DFT results

| formula | symmetry | case | functional | average surface energy of the two slab faces [J/m2] | occupied surface-state energy referenced to the valence band top [eV] | mean direction-averaged surface stress (tensile positive) [N/m] |
|---|---|---|---|---|---|---|
| TaFeSr₂O₆ (001) | #14 | outermost layer 2 O, subsurface FeTa and, on the other side, outermost layer Sr₂O₂, subsurface 2 O | r²SCAN+U | 1.30 | 0.72 | 2.1 |